Calculated properties

At the SevenNet-0 (machine-learned potential) level, MoW3O12 [Pmm2] shows a conventional cell volume of 231.8 Å³, a number of formula units Z of 1 and a volume per atom of 14.49 Å³.

According to DFT-r2SCAN, SrGdO4B [Pnma] has a conventional cell volume of 393.4 Å³, a number of formula units Z of 4 and a volume per atom of 14.05 Å³.